MnSb (P63/mmc) by PET-OMat-S (machine-learned potential) → volume of the conventional unit cell (4 atoms) 80.56 Å³